Computed values

Crystal  Space group  Case  Theory  Theoretical energy gap [eV]  measured
SrIrNi  Imma  -  r²SCAN  0.00  -
Ba5P5I3  C2/m  -  HSE  0.00  -
C4H8ClN  P2_1/c  -  HSE  6.83  -
KFeBr3  Pnma  -  r2SCAN+U+rVV10  3.26  -
NaTlTe2  P-6m2  -  HSE  0.00  -
Pu2IBr3  C2/m  -  HSE  0.00  -
arsenic telluride (As2Te3)  P3_1  -  r2SCAN+rVV10  0.66  As2Te3 (amorphous): optical gap = 0.83 eV (298 K, from (αħω)^1/2 extrapolation)
barium metatantalate (BaTa2O6)  P-31m  (11-20) facet, thickness t = 5.3 Å  r²SCAN  4.85  bulk BaTa2O6 (orthorhombic): band gap = 4.1 eV